formula, symmetry, method, result
spinel cadmium chromite, -, r²SCAN+D3, volume of the conventional unit cell (Z = 8) 632.2 Å³; volume per atom 11.29 Å³
CaMgGa3, I-4m2, DFT-PBEsol, conventional cell volume 203.4 Å³; number of formula units Z 2; volume per atom 20.34 Å³
PdAuSn8, C222, DFT-PBE, unit cell volume (20 atoms) 508.7 Å³; volume per atom 25.44 Å³
Ba2LaBiO6, R-3, DFT-HSE06, unit cell volume (hexagonal axes) 506.4 Å³; number of atoms in the cell 30
2H-copper gallium oxide, -, MACE-MPA-0 (machine-learned potential), volume of the conventional unit cell (Z = 2) 91.81 Å³
Zn4S3Se, P3m1, Stillinger-Weber (force field), unit cell volume 164.8 Å³; number of formula units Z 1
NbO2, I41/a, DFT-r2SCAN, volume of the unit cell (48 atoms) 562.6 Å³; volume per atom 11.72 Å³
Na2CoSnI6, R3, DFT-PBEsol, "unit-cell volume (hexagonal axes, 30 atoms) 1021 Å³"